Computed values

With r²SCAN+rVV10, we obtain for Pb3S (C2/m) a unit cell volume of 3424 Å³ and a number of atoms in the cell of 120.